Q: What does DFT (r2SCAN) give for Na₂S₅Si₂ in Cmcm?
A: The mean electron effective mass is 1.20 m_e.

Q: What does r2SCAN+rVV10 give for C₃₀H₂₄N₄ in P1̄?
A: The mean electron effective mass is 4.20 m_e.

Q: What does DFT (r2SCAN) give for AgMoO₆Te in P3̄1c?
A: The mean electron effective mass is 2.90 m_e.

Task: estimate the DFT (r2SCAN) result for CsHO₈P₂Zn₂ in Cmce.
Answer: mean electron effective mass 0.52 m_e

Task: estimate the r2SCAN+rVV10 result for RbPtPaSe3 in Cmcm.
Answer: mean electron effective mass 12.00 m_e

Q: What does GLLB-SC give for N₄Ti₃ in C2/m?
A: The mean electron effective mass is 0.79 m_e.

Q: What does DFT (r2SCAN) give for AgHoS₂ in P4₃2₁2?
A: The mean electron effective mass is 0.61 m_e.

Q: What does hybrid DFT (HSE06) give for CdS₂Se₃Zn₄ in Imm2 (-1% biaxial strain in the (100) plane)?
A: The mean electron effective mass is 0.15 m_e.

In the lab, BrTl (Pm-3m) shows an electron mass of 0.5 m_e (cubic, polaron).
Task: estimate the r2SCAN+rVV10 result for CsCl-type BrTl in Pm3̄m.
Answer: mean electron effective mass 0.22 m_e

Q: What does DFT (r2SCAN) give for ordered Cs₀.₆₂₅Rb₀.₃₇₅F in R3̄m?
A: The mean electron effective mass is 0.45 m_e.

Q: What does r2SCAN+rVV10 give for AcNa₂Se₄Y in P2/m?
A: The mean electron effective mass is 0.57 m_e.

Q: What does DFT-PBEsol give for TlZnSbBr6 in P312 (on the lattice of TlCdSbBr6) (remark: doubtful)?
A: The mean electron effective mass is 0.66 m_e.

Q: What does r2SCAN+U give for AlCrO₆Y₂ in P2₁/c?
A: The mean electron effective mass is 5.90 m_e.

Task: estimate the r2SCAN+rVV10 result for I₆Li₃Lu in C2.
Answer: mean electron effective mass 1.00 m_e

Q: What does r2SCAN+rVV10 give for LaYScAlO6 in R3 (-1% uniaxial strain along [11-20]) (remark: doubtful)?
A: The mean electron effective mass is 1.34 m_e.

Task: estimate the r2SCAN+rVV10 result for Cl₈NbOP in Pnma.
Answer: mean electron effective mass 31.00 m_e